Calculated properties

| compound | symmetry | system | method | remark | result |
|---|---|---|---|---|---|
| AlTi3Zr2 | P-62c, No. 190 | - | r2SCAN | - | average QTAIM atomic volume of Zr 19.7 Å3; average QTAIM atomic volume of Ti 17.5 Å3; average QTAIM atomic volume of Al 22.3 Å3 |
| Zr3Lu4O12 | P1, No. 1 | lutetium self-interstitial, defect formation energy minimized over growth conditions | r²SCAN with HSE06 band edges | further charges may be stable | ΔE_f(q = +3) with the Fermi energy at the VBM -7.86 eV; ΔE_f(q = +2) with the Fermi energy at the VBM -3.53 eV |
| anti-CdI2-type Ag2F | - | - | r2SCAN | - | abs. cross section per particle volume (small sphere in water, 400–700 nm) 31 μm²/μm³; abs. cross section per particle volume (small sphere in water, 700–1350 nm) 5.6 μm²/μm³ |
| AgCa2BaF8 | P-1, No. 2 | - | r2SCAN | - | energy above hull (E_hull) 68 meV atom⁻¹; E_coh 4.78 eV per atom; density 4.34 g/cc |
| Ta2Ba5O10 | Cmc2_1, No. 36 | - | r2SCAN | - | 5p-projected electron count per Ba site in the occupied bands 5.9; barycentre of the filled part of the Ba 5p band referenced to the valence band edge E_v -11.08 eV; 5d-projected electron count per Ta site in the occupied bands 2.4; barycentre of the filled part of the Ta 5d band referenced to the valence band edge E_v -3.67 eV; 2p-projected electron count per O site in the occupied bands 5.2; barycentre of the filled part of the O 2p band referenced to the valence band edge E_v -2.10 eV |
| Hg4S2SeTe | P-4m2, No. 115 | - | PBEsol | - | calculated band gap 0.0 eV |
| Al2Zn2MgBa | P-3m1, No. 164 | - | r2SCAN | metallic, and in good metals electrons carry most of the heat | electronic thermal conductivity from the Wiedemann–Franz law at 300 K 24 W m-1 K-1; bulk modulus divided by modulus of rigidity 1.79; longitudinal wave velocity 4.58 km s⁻¹; shear wave velocity 2.59 km s⁻¹; average elastic wave velocity v_m 2.88 km s⁻¹; Debye temperature T_D 302 K; minimum lattice thermal conductivity κ_min 0.67 W m-1 K-1 |
| GeVI4 | C2/m, No. 12 | - | HSE06 | - | calculated min. direct gap 2.62 eV; calculated band gap including spin-orbit coupling 2.56 eV |
| AgNi2Ti2 | P4/mbm, No. 127 | - | r2SCAN | - | spectral reflectance R(λ) at 450 nm 54 %; spectral reflectance R(λ) at 550 nm 52 %; spectral reflectance R(λ) at 633 nm 54 %; spectral reflectance R(λ) at 650 nm 54 % |
| orthorhombic CuSbS2(001) covered by trigonal SnS2(0001) | - | - | r²SCAN+rVV10 | - | ideal work of separation (W_sep) 0.406 J m-2; shortest film–substrate distance 2.33 angstrom; interface dipole 0.126 eV |
| LaPd2Ag | R-3m | - | r2SCAN | - | electric field gradient V_zz at La -10.2 ×10²¹ V/m²; asymmetry parameter η of the La EFG tensor 0.00; absolute value of the nuclear quadrupole coupling constant of lanthanum 50.6 MHz; highest La NQR frequency 10.8 MHz; electric field gradient V_zz at Pd 11.4 ×10²¹ V/m²; asymmetry parameter η of the Pd EFG tensor 0.00 |
| CuLi6F8 | I4/mmm, No. 139 | - | r²SCAN+U | - | calculated band gap 2.5 eV |
| orthorhombic SnAg3 | - | biaxially strained by -2% in the (001) plane | r2SCAN | - | lowest zone-centre optic mode frequency (negative when imaginary) 53.37 1/cm |
| MgTe | R-3m, No. 166 | ε_[11-20] = -1%, uniaxial | rev-vdW-DF2 | - | lowest zone-centre optic mode frequency (negative when imaginary) 59.70 1/cm; mean κ_lat (T = 300 K) 5.412 W m-1 K-1; lattice thermal conductivity perpendicular to the c axis at 300 K 7.400 W m-1 K-1; κ_L along the c axis at 300 K 1.436 W m-1 K-1; average lattice thermal conductivity of the isotopically pure crystal at 300 K 5.548 W m-1 K-1 |
| VIr3/N-terminated diamond(100) Schottky contact | - | - | r2SCAN | - | interface energy per unit area 4.17 J m-2 |
| InSnSiSb | R3m | - | r²SCAN+rVV10 | - | atomic volume 31 Å^3/atom |